| Compound | Space group | Functional | Average volume per atom [Å3/atom] |
|---|---|---|---|
| Zn2SeS | P-4m2 | PBEsol | 20.8 |
| RbBaAlF6 | F-43m | HSE06 | 15.6 |